formula & space group & functional & result \\
\hline
Sc6BiSb2Se3 & #12 & DFT (r2SCAN) & unit cell volume (24 atoms) 554.2 Å³ \\
YCu3P & #107 & DFT (PBEsol) & unit cell volume 148.4 Å³; number of formula units Z 2 \\
hematophanite (Pb4Fe3O8Cl) & - & r2SCAN+U & cell volume V (16 atoms) 236.8 Å³ \\
Gd2ScO2 & I4/mmm & DFT (PBEsol) & unit cell volume (10 atoms) 228.4 Å³; volume per atom 22.84 Å³ \\
Ti2Ag2NiCuZn2 & P-4m2 & DFT (PBEsol) & conventional cell volume 113.4 Å³; number of formula units Z 1; volume per atom 14.18 Å³ \\
Ti2Pd5Ag4Pb & P4/mmm & DFT (r2SCAN) & conventional cell volume 199.3 Å³; number of formula units Z 1; volume per atom 16.61 Å³ \\
AsSb3Se4Te2 & #160 & DFT-LDA & volume of the conventional unit cell (hexagonal axes, 30 atoms) 786.0 Å³ \\
Sb2Ga2P3Cl3 & #25 & SevenNet-l3i5 (machine-learned potential) & conventional cell volume 240.3 Å³; number of formula units Z 1; volume per atom 24.03 Å³ \\
In2Ga2P3Sb & #35 & PET-OMAD-S (machine-learned potential) & volume of the conventional unit cell 394.7 Å³; number of atoms in the cell 16 \\
Cu2SiSe3 & Cc & DFT (r2SCAN) & volume of the unit cell (24 atoms) 495.8 Å³ \\
In2Se5 & #19 & r2SCAN+rVV10 & volume of the unit cell (28 atoms) 797.7 Å³; volume per atom 28.49 Å³ \\
Ag4TiSiTe6 & #8 & DFT (r2SCAN) & unit cell volume (Z = 2) 742.2 Å³; volume per atom 30.92 Å³ \\